Calculated properties

[r2SCAN+rVV10] In5As3P2 [C2]: density = 5.29 g/cm³, energy above competing phases = 2 meV/atom, cohesive energy = 3.31 eV/atom